DFT results

Cs3IO5 (space group Cmcm), holes by HSE06+SOC (remark: The holes are so heavy that they may hop rather than move in bands, which the calculation assumes) -> S at carrier concentration 1e+18 cm⁻³ and T = 300 K 803 uV/K, S at carrier concentration 1e+19 cm⁻³ and T = 300 K 604 uV/K, S at carrier concentration 1e+20 cm⁻³ and T = 300 K 406 uV/K, S at carrier concentration 1e+21 cm⁻³ and T = 300 K 204 uV/K